DFT results

[DFT (r2SCAN)] zinc-blende GaBi (F-43m): unit-cell volume (8 atoms) = 256.3 Å³, volume per atom = 32.04 Å³
[Stillinger-Weber (force field)] Zn2SeTe (P-4m2): unit-cell volume (4 atoms) = 102.6 Å³, volume per atom = 25.64 Å³